Calculated properties

[DFT-PBEsol] Cd3AsBr2Cl [No. 6] (remark: doubtful): static dielectric constant = 9